DFT-r2SCAN gives Zr2BiKO6 [Fm-3m] a unit cell volume (40 atoms) of 565.7 Å³.
DFT-r2SCAN gives RaSi2S5 [Fd-3m] a unit cell volume (Z = 16) of 3392 Å³ and a volume per atom of 26.50 Å³.